When SrCoOsO6 [P312] is calculated with r2SCAN+U, the average atomic basin volume of strontium from Bader analysis is 17.6 Å^3, the average atomic basin volume of cobalt from Bader analysis is 7.0 Å^3, the average atomic basin volume of osmium from Bader analysis is 9.6 Å^3 and the average atomic basin volume of oxygen from Bader analysis is 13.8 Å^3. We ran r²SCAN on tetragonal Ca2Rh4AuSb3 [P-4m2] and found that its average atomic basin volume of calcium from Bader analysis is 14.1 Å^3, its average atomic basin volume of rhodium from Bader analysis is 21.6 Å^3, its average atomic basin volume of gold from Bader analysis is 22.1 Å^3 and its average atomic basin volume of antimony from Bader analysis is 23.2 Å^3. We ran r²SCAN on orthorhombic Sc2Zn5In [Cmcm] and found that its average atomic basin volume of scandium from Bader analysis is 12.8 Å^3, its average atomic basin volume of zinc from Bader analysis is 17.6 Å^3 and its average atomic basin volume of indium from Bader analysis is 28.9 Å^3. We ran r2SCAN+U on triclinic SrCu2GaF8 [P-1] and found that its average atomic basin volume of strontium from Bader analysis is 17.1 Å^3, its average atomic basin volume of copper from Bader analysis is 11.9 Å^3, its average atomic basin volume of gallium from Bader analysis is 6.5 Å^3 and its average atomic basin volume of fluorine from Bader analysis is 14.1 Å^3. When CsZn2ScBr8 [R-3] is calculated with r2SCAN+rVV10, the average atomic basin volume of cesium from Bader analysis is 38.8 Å^3, the average atomic basin volume of zinc from Bader analysis is 13.8 Å^3, the average atomic basin volume of scandium from Bader analysis is 10.4 Å^3 and the average atomic basin volume of bromine from Bader analysis is 35.9 Å^3. When monoclinic CsAuCl4 [C2/c] is calculated with r2SCAN+rVV10, the average atomic basin volume of cesium from Bader analysis is 36.7 Å^3, the average atomic basin volume of gold from Bader analysis is 20.6 Å^3 and the average atomic basin volume of chlorine from Bader analysis is 30.7 Å^3. When InCrSe3 [Pnma] is calculated with r2SCAN+rVV10, the average atomic basin volume of indium from Bader analysis is 20.4 Å^3, the average atomic basin volume of chromium from Bader analysis is 11.1 Å^3 and the average atomic basin volume of selenium from Bader analysis is 32.0 Å^3. When monoclinic KTlZnI4 [P21/m] is calculated with r2SCAN+rVV10, the average atomic basin volume of potassium from Bader analysis is 22.8 Å^3, the average atomic basin volume of thallium from Bader analysis is 33.4 Å^3, the average atomic basin volume of zinc from Bader analysis is 15.2 Å^3 and the average atomic basin volume of iodine from Bader analysis is 50.7 Å^3. We ran r²SCAN on ScNi2In [P63/mmc] and found that its average atomic basin volume of scandium from Bader analysis is 10.9 Å^3, its average atomic basin volume of nickel from Bader analysis is 15.7 Å^3 and its average atomic basin volume of indium from Bader analysis is 19.9 Å^3. When orthorhombic Ba5P2OSe [Cmc21] is calculated with r2SCAN+rVV10, the average atomic basin volume of barium from Bader analysis is 28.8 Å^3, the average atomic basin volume of phosphorus from Bader analysis is 42.2 Å^3, the average atomic basin volume of oxygen from Bader analysis is 17.6 Å^3 and the average atomic basin volume of selenium from Bader analysis is 41.8 Å^3. When tetragonal LaRu2Sn2B [P4/mmm] is calculated with r²SCAN, the average atomic basin volume of lanthanum from Bader analysis is 22.6 Å^3, the average atomic basin volume of ruthenium from Bader analysis is 17.9 Å^3, the average atomic basin volume of tin from Bader analysis is 22.1 Å^3 and the average atomic basin volume of boron from Bader analysis is 10.0 Å^3. When tetragonal LaPdAuAl2 [P4/nmm] is calculated with r²SCAN, the average atomic basin volume of lanthanum from Bader analysis is 22.2 Å^3, the average atomic basin volume of palladium from Bader analysis is 31.3 Å^3, the average atomic basin volume of gold from Bader analysis is 27.8 Å^3 and the average atomic basin volume of aluminum from Bader analysis is 10.2 Å^3. We ran r²SCAN on rhombohedral CaNi4As2 [R-3m] and found that its average atomic basin volume of calcium from Bader analysis is 13.5 Å^3, its average atomic basin volume of nickel from Bader analysis is 11.7 Å^3 and its average atomic basin volume of arsenic from Bader analysis is 21.1 Å^3. When tetragonal LaFeTh2N5 [I4/mcm] is calculated with r²SCAN, the average atomic basin volume of lanthanum from Bader analysis is 19.4 Å^3, the average atomic basin volume of iron from Bader analysis is 9.0 Å^3, the average atomic basin volume of thorium from Bader analysis is 17.4 Å^3 and the average atomic basin volume of nitrogen from Bader analysis is 13.6 Å^3. When Cs3K(SeO3)2 [P-3m1] is calculated with r²SCAN, the average atomic basin volume of cesium from Bader analysis is 36.7 Å^3, the average atomic basin volume of potassium from Bader analysis is 19.1 Å^3, the average atomic basin volume of selenium from Bader analysis is 21.7 Å^3 and the average atomic basin volume of oxygen from Bader analysis is 17.8 Å^3. When tetragonal BaZnIn3 [I4mm] is calculated with r²SCAN, the average atomic basin volume of barium from Bader analysis is 28.7 Å^3, the average atomic basin volume of zinc from Bader analysis is 21.6 Å^3 and the average atomic basin volume of indium from Bader analysis is 28.9 Å^3.